Calculated properties

crystal  symmetry  theory  remark  result  lab value
TiWV₂C₄  C2/m  r²SCAN  -  ρ_calc 8.288 g/cc; avg. NN distance r_NN 2.096 Å; lattice parameter along the a axis 9.931 Å; unit-cell edge length b 3.007 Å; c-axis lattice parameter 5.205 Å; lattice angle β of the conventional cell 100.3 deg  -
Mn₂Co₃NiSi₃  P6₃/mcm  r²SCAN  -  ρ_calc 7.12 g/cc; formation energy with respect to competing phases 151 meV atom⁻¹; atomization energy per atom 4.72 eV atom⁻¹; N(E_F) 0.52 per eV per atom  -
Ca2ZrO4  Pbam  r2SCAN+rVV10  -  ρ_calc 4.26 g/cc; formation energy with respect to competing phases -6 meV atom⁻¹; atomization energy per atom 6.67 eV atom⁻¹  -
BeAl2O4  P-3m1  r²SCAN  -  ρ_calc 3.68 g/cc; formation energy with respect to competing phases 60 meV atom⁻¹; atomization energy per atom 6.36 eV atom⁻¹  BeAl2O4 (chrysoberyl, Pnma): density = 3.73 g/cm³ (alexandrite variety)
CsLaZnTe₃  Cmcm  r2SCAN+rVV10  -  ρ_calc 5.20 g/cc; formation energy with respect to competing phases -2 meV atom⁻¹; atomization energy per atom 3.70 eV atom⁻¹  density = 5.248 g/cm³ (orthorhombic, 153 K, calculated from X-ray cell)
LaMg₃N₃  P6₃/mmc  r2SCAN+rVV10  -  ρ_calc 4.24 g/cc; formation energy with respect to competing phases 74 meV atom⁻¹; atomization energy per atom 4.51 eV atom⁻¹  -
ordered In₀.₅Ga₀.₅O  Pbca  r²SCAN  -  ρ_calc 6.03 g/cc; formation energy with respect to competing phases 183 meV atom⁻¹; atomization energy per atom 4.24 eV atom⁻¹  -
Sr₂Zn₇  R-3m  r²SCAN  -  ρ_calc 5.98 g/cc; formation energy with respect to competing phases 46 meV atom⁻¹; atomization energy per atom 1.75 eV atom⁻¹; N(E_F) 0.40 per eV per atom  -
Ag2PtZrO5  C2/m  r²SCAN  -  ρ_calc 8.17 g/cc; formation energy with respect to competing phases 79 meV atom⁻¹; atomization energy per atom 4.91 eV atom⁻¹  -
Ba₂Zn₂Sb₂O  P6₃/mmc  r²SCAN  -  ρ_calc 5.95 g/cc; formation energy with respect to competing phases -58 meV atom⁻¹; atomization energy per atom 3.46 eV atom⁻¹  -
Ga₃SiCN₃  Pmn2₁  r²SCAN  -  ρ_calc 5.47 g/cc; formation energy with respect to competing phases 70 meV atom⁻¹; atomization energy per atom 4.97 eV atom⁻¹  -
non-crystalline S-As-Ga (22 at.% As and 18 at.% Ga, balance S)  -  r2SCAN+rVV10  a learned potential made the glass  density d 3.19 g/cc  -
Rb₂CaMgBi₂  P-4m2  r²SCAN  -  ρ_calc 4.602 g/cc; avg. NN distance r_NN 3.381 Å; lattice parameter along the a axis 5.195 Å; c-axis lattice parameter 8.735 Å; average Bi-site bond length (4 nearest neighbors) 3.130 Å  -
beta-lutetium pyrosilicate  -  r²SCAN  -  ρ_calc 6.20 g/cc; formation energy with respect to competing phases -20 meV atom⁻¹; atomization energy per atom 6.89 eV atom⁻¹  density = 6.23 g/cm³ (thortveitite type, monoclinic)
MnSn(PO₄)₂  P2₁/m  r2SCAN+U  -  ρ_calc 4.07 g/cc; formation energy with respect to competing phases 32 meV atom⁻¹  -
KCeSiS₄  P2₁/m  r2SCAN+rVV10  -  ρ_calc 3.19 g/cc  KCeSiS4 (monoclinic, P21): density = 3.176 g/cm³ (single crystal, from X-ray cell)
ordered Cs₀.₅Li₀.₅Hg₂Bi  P3m1  r²SCAN  -  ρ_calc 8.630 g/cc; avg. NN distance r_NN 3.036 Å; lattice parameter along the a axis 5.008 Å; c-axis lattice parameter 12.05 Å; avg. 1NN shell distance (Hg site) 3.342 Å  -
non-crystalline indium tin aluminum oxide (In0.66Sn0.23Al0.11O1.615)  -  r2SCAN+rVV10  a learned potential made the glass  density d 6.44 g/cc  -
Ga₄SnSb₂Te  I-42m  r2SCAN+rVV10  -  ρ_calc 5.50 g/cc; formation energy with respect to competing phases 20 meV atom⁻¹; atomization energy per atom 3.13 eV atom⁻¹  -
melt-quenched amorphous GeSiSe (atomic ratio Ge:Si:Se = 26:5:69)  -  r2SCAN+rVV10  a learned potential made the glass  volumetric mass density 4.004 g/cc; elastic modulus 14.547 GPa; average coordination number Z 2.623; average bond distance 2.365 Å; per-atom formation energy -0.213 eV atom⁻¹  -
Y₄B  Cmmm  r²SCAN  -  ρ_calc 4.10 g/cc; formation energy with respect to competing phases 171 meV atom⁻¹; atomization energy per atom 4.55 eV atom⁻¹  -
melt-quenched amorphous GeSiAsSe (atomic ratio Ge:Si:As:Se = 20:12:5:63)  -  r2SCAN+rVV10  a learned potential made the glass  volumetric mass density 3.938 g/cc; elastic modulus 16.289 GPa; average coordination number Z 2.667; average bond distance 2.359 Å; per-atom formation energy -0.257 eV atom⁻¹  -
ordered Hf₀.₅Ti₀.₅O₂  P-1  r2SCAN+U  -  ρ_calc 7.39 g/cc; formation energy with respect to competing phases 17 meV atom⁻¹  Hf0.5Ti0.5O2 (Pbcn): density = 7.21 g/cm³
melt-quenched amorphous Al–Si–O–N (27.7 at.% Al, 14.9 at.% Si, 29.9 at.% O and 27.6 at.% N)  -  r2SCAN+rVV10  a learned potential made the glass  density d 3.05 g/cc  -